Q: What does r²SCAN+SOC give for monoclinic ZnMg₂O₃ (Cc)?
A: The magnitude of the valence-band spin splitting is 0.00 meV and the spin splitting ΔCB is 0.00 meV.